ThTe₂I₂ (C2/m), two-dimensional (2D) nanosheet, layer count 3
functional: r2SCAN+D3(BJ)
cleavage energy: 0.23 J/m2

GeBiSbTe₄ (R3m), two-dimensional (2D) nanosheet, 1-layer-thick film
functional: LDA
cleavage energy: 0.34 J/m2

HfSSe (P21/m), sheet, 3 layers
functional: PBE+D3(BJ)
cleavage energy: 0.42 J/m2

W₂MoS₄Se₂ (Cm), two-dimensional (2D) nanosheet, 1-layer-thick film
functional: PBE+D3(BJ)
cleavage energy: 0.55 J/m2

BiSbSeTe2 (R3m), sheet, 1 layer
functional: r2SCAN+D3(BJ)
cleavage energy: 0.32 J/m2

1T-PtSe2 (P-3m1), sheet, 2 layers
functional: LDA
cleavage energy: 0.42 J/m2

Bi₂Sb₄Se₂Te₇ (Cm), two-dimensional (2D) nanosheet, 1-layer-thick film
functional: SevenNet-0+D3(BJ) (machine-learned potential)
cleavage energy: 0.43 J/m2

AgP₂BiSe₆ (R-3), two-dimensional (2D) nanosheet, 1-layer-thick film
functional: PBE+D3(BJ)
cleavage energy: 0.35 J/m2

InSb₂Se₄Br (C2/m), two-dimensional (2D) nanosheet, 1-layer-thick film
functional: PBE+D3(BJ)
cleavage energy: 0.47 J/m2

GeCrTe₃ (R-3), two-dimensional (2D) nanosheet, layer count 2
functional: PET-OMat-S+D3(BJ) (machine-learned potential)
cleavage energy: 0.44 J/m2

alpha-SnS (Pnma), two-dimensional (2D) nanosheet, layer count 3
functional: r2SCAN+rVV10
cleavage energy: 0.51 J/m2

BiSb3Te6 (Cm), sheet, 1 layer
functional: SevenNet-0+D3(BJ) (machine-learned potential)
cleavage energy: 0.43 J/m2

Sb2Se3 (Pnma), sheet, 2 layers
functional: PBE+D4
cleavage energy: 0.53 J/m2

H2CdO2 (P-3m1), sheet, 2 layers
functional: PBEsol+D3(BJ)
cleavage energy: 1.00 J/m2

ordered Mg₀.₅Cd₀.₅Cl₂ (C2/m), two-dimensional (2D) nanosheet, layer count 2
functional: PBEsol+D3
cleavage energy: 0.25 J/m2

HfZrS4 (P2/m), sheet, 1 layer
functional: LDA
cleavage energy: 0.30 J/m2

SnZnSe₂ (R3m), two-dimensional (2D) nanosheet, layer count 2
functional: MACE-MPA-0+D3(BJ) (machine-learned potential)
cleavage energy: 0.41 J/m2

β-GaS (P6₃/mmc), two-dimensional (2D) nanosheet, layer count 3
functional: PBE+D4
cleavage energy: 0.36 J/m2

BN (Fmm2), two-dimensional (2D) nanosheet, layer count 2
functional: optB88-vdW
cleavage energy: 0.45 J/m2

WS₂ (P6₃/mmc), two-dimensional (2D) nanosheet, layer count 2
functional: optB88-vdW
cleavage energy: 0.44 J/m2

Janus SnSSe (P3m1), two-dimensional (2D) nanosheet, layer count 4
functional: PBE+D3(BJ)
cleavage energy: 0.37 J/m2

3R-MoS₂ (R3m), two-dimensional (2D) nanosheet, layer count 3
functional: rev-vdW-DF2
cleavage energy: 0.38 J/m2

TlGaGe₂Te₂ (R3m), two-dimensional (2D) nanosheet, layer count 2
functional: PET-OMAD-S+D3(BJ) (machine-learned potential)
cleavage energy: 0.58 J/m2

monoclinic InSe, two-dimensional (2D) nanosheet, 1-layer-thick film
functional: PBE+D3(BJ)
cleavage energy: 0.46 J/m2

Zn₂PBr (R3m), two-dimensional (2D) nanosheet, layer count 4
functional: PBE+D3(BJ)
cleavage energy: 0.32 J/m2

InGaSe2 (R3m), sheet, 1 layer
functional: PET-MAD-S 1.6+D3(BJ) (machine-learned potential)
cleavage energy: 0.29 J/m2

ordered W₀.₅Mo₀.₅S₀.₂₅Te₁.₇₅ (Pm), two-dimensional (2D) nanosheet, layer count 2
functional: PBE+D3(BJ)
cleavage energy: 0.60 J/m2

Sn₃S₂Se₄ (C2/m), two-dimensional (2D) nanosheet, 1-layer-thick film
functional: MACE-MPA-0+D3(BJ) (machine-learned potential)
cleavage energy: 0.38 J/m2

4H-SnS₂ (P6₃mc), two-dimensional (2D) nanosheet, layer count 3
functional: PBEsol+D3(BJ)
cleavage energy: 0.62 J/m2

WMo₂S₆ (Cm), two-dimensional (2D) nanosheet, 1-layer-thick film
functional: r2SCAN+D3(BJ)
cleavage energy: 0.45 J/m2

Ga4Se3S (Cm), sheet, 1 layer
functional: r2SCAN+D3(BJ)
cleavage energy: 0.26 J/m2

ordered WS₁.₂Se₀.₈ (Cm), two-dimensional (2D) nanosheet, 1-layer-thick film
functional: PBE+D3(BJ)
cleavage energy: 0.54 J/m2